Computed values

compound & space group & system & method & result \\
\hline
HfVS$_4$ & P2/m & sheet, 2-layer & PBE+D3(BJ) & cleavage energy E$_{cl}$ 0.5 J/m^2 \\
ReCr$_2$Li$_4$O$_7$ & P1 & - & r2SCAN+rVV10 & density 5.93 g cm⁻³; decomposition energy (negative if stable) 61 meV per atom; cohesive energy E$_c$ 5.20 eV per atom \\
Li$_2$CaC$_2$O$_6$ & R-3 & - & r2SCAN+rVV10 & magnetic moment 0.0 μ_B/atom \\
Al$_4$TiC$_4$ & I4/m & - & r²SCAN & largest local moment 0.29 Bohr magnetons; saturation magnetisation μ_0M_s 0.00 T; absolute DOS spin polarization at E$_F$ 0.0 %; lowest energy among non-FM spin configurations, referenced to FM -16 meV per magnetic atom \\
hexagonal TiB$_2$ & - & - & r2SCAN+rVV10 & spectral width of the hyperbolic region 0.00 eV; CIELAB chroma 5; color coordinate L* 79; CIELAB a* 0.00; b* (yellowness/blueness) 5; lowest of the three principal plasma energies 3.55 eV \\
Zr$_2$As$_3$Se & P4mm & - & linear response in PBEsol & electron-phonon interaction constant λ 0.30 \\
NbVO$_4$ & I-4m2 & (100) surface plane, 5.8 Å thick & PBEsol & electronic DOS in a window of about ±0.2 eV centered on the Fermi energy 0.308 states/eV per atom; degree of spin polarisation around E$_F$ 40.85 %; highest spin magnetic moment among all atomic sites 1.370 Bohr magnetons \\
In$_3$Au$_3$Sb$_2$ & Pmm2 & - & TPSS & calculated bandgap 0.0 eV \\